Crystal	Symmetry	Case	Functional	Remark	Result	observed
MgZr4Co2In4	P2/m	-	r2SCAN meta-GGA	-	In 5p orbital occupancy per atom 2.4; centroid of the occupied In 5p PDOS (E<sub>F</sub> = 0) -2.61 eV	-
SrYPt2	Pmn21	-	r2SCAN meta-GGA	-	nearest-neighbour Pt–Pt distance 2.86 Å; NN Y–Pt separation 2.90 Å; NN Sr–Pt separation 3.13 Å	-
PtZn<sub>3</sub>	Pmm2, No. 25	-	HSE12s	-	isotropic aggregate V<sub>S</sub> 2.149 km s⁻¹; θ<sub>D</sub> from the mean sound velocity 293.9 K	-
Rh2PtAl3	P4/mmm	-	r2SCAN meta-GGA	elastically unstable	calculated density 9.79 g/cm3	-
ordered Sn<sub>0.25</sub>Ge<sub>0.625</sub>Si<sub>0.125</sub>	P3m1, No. 156	+3% uniaxial strain along [0001], other dimensions held	PET-OMat-S (machine-learned potential)	-	lowest zone-center optical phonon frequency (negative if imaginary) 39.94 cm^-1	-
Sr2CuSF3	P4/nmm	-	r2SCAN meta-GGA	-	calculated density 4.71 g/cm3; formation energy ΔE<sub>cp</sub> relative to the most competing phases 6 meV/atom; E<sub>coh</sub> 5.00 eV per atom	-
ZrMo3N4	Pm-3m	-	PBEsol+DMFT at 600 K	-	spectral weight on magnetic ions normalised to the total at the poorer edge of the DMFT energy gap, assigned 0 if there is no gap or a broad band sets it 0.00 %	-
Ge<sub>3</sub>Os<sub>2</sub>	Pbcn, No. 60	-	r2SCAN meta-GGA	-	calculated density 12.90 g/cm3; formation energy ΔE<sub>cp</sub> relative to the most competing phases -4 meV/atom; E<sub>coh</sub> 5.63 eV per atom	density = 12.82 g/cm³ (orthorhombic Ru2Ge3 type, X-ray density)
AtO<sub>6</sub>Sr<sub>3</sub>	R-3, No. 148	-	HSE06 hybrid DFT	-	largest absolute integrated magnetization in any O atomic sphere 0.14 Bohr magnetons	-
Y2CoGa	P21/m	-	r2SCAN meta-GGA	-	magnetic moment per atom 0.0 Bohr magnetons per atom	-
Co5Ni2Ga	Amm2	Pb substituting for Ga, 1 in 4	r2SCAN meta-GGA	-	length of lattice vector a 4.097 Å; lattice constant b 4.971 Å; c 8.873 Å; doped-site bond distance d<sub>avg</sub>, averaged over the 12 nearest neighbours 2.609 Å; lattice volume change on a per-atom basis 2.880 %	-
S<sub>4</sub>SbU	C2/m, No. 12	-	r2SCAN+rVV10 shifted to the HSE06 gap	-	index of refraction for 589 nm light polarized perpendicular to the bc-plane 2.74; refractive index along the b axis at 589 nm 3.47; c-axis refractive index at 589 nm 3.78	-
CuF<sub>6</sub>Sn	P-1, No. 2	-4.5% uniaxial strain along [010]	CHGNet 0.3.0 (machine-learned potential)	-	lowest zone-center optical phonon frequency (negative if imaginary) 78.59 cm^-1	-
InSe<sub>3</sub>	P1, No. 1	at 300 K	r2SCAN+rVV10	-	100 × F<sub>cubic</sub>/F<sub>harmonic</sub> at classical thermal displacements 20; % of heat-carrying phonon scattering from 4ph processes 12; percentage of lattice thermal conductivity from wave-like tunnelling 5	-
BiCa	P6<sub>3</sub>/mmc, No. 194	-	r2SCAN meta-GGA	-	mean density of states in a window of roughly ±0.4 eV centred on E<sub>F</sub> 0.312 states/eV per atom	-
Y2InGe	P21/m	-	r2SCAN meta-GGA	-	real part of the relative permittivity at 633 nm 5.7; imaginary permittivity ε″ at 633 nm 12	-